Calculations on tetragonal Ba8SrO9 (barium strontium oxide) in I4/mmm with DFT-HSE06 yield a unit cell volume of 746.6 Å³, a number of atoms in the cell of 36 and a volume per atom of 20.74 Å³.

Calculations on orthorhombic CsHg2GaTe4 (cesium mercury gallium telluride) in I222 with DFT-PBEsol yield a volume of the conventional unit cell of 595.8 Å³ and a number of atoms in the cell of 16.

Calculations on tetragonal Co-Pt-Pd compound Co2PtPd in P4mm with EAM (force field) yield a unit-cell volume (Z = 3) of 156.1 Å³.

Calculations on tetragonal Ca-Mg-Sc-Ag compound Ca3MgSc2Ag6 in I4mm with GAM yield a volume of the conventional unit cell (24 atoms) of 578.3 Å³ and a volume per atom of 24.10 Å³.

Calculations on trigonal Li2GeTeO6 in P-31c with DFT-r2SCAN yield a unit cell volume (20 atoms) of 209.0 Å³.

Calculations on triclinic ordered Sr0.5Ca0.5IBr in P-1 with SevenNet-0 (machine-learned potential) yield a volume of the unit cell (12 atoms) of 447.8 Å³.

Calculations on tetragonal Tl2NiSnTe4 (thallium nickel tin telluride) in I-42m with PET-OMat-S (machine-learned potential) (remark: doubtful: it relaxed to a cell whose proportions differ from the given one's by over 8%) yield a volume of the conventional unit cell of 519.2 Å³ and a number of atoms in the cell of 16.

Calculations on rock-salt ZrN with DFT-PBE yield a volume of the conventional unit cell of 97.94 Å³ and a number of atoms in the cell of 8.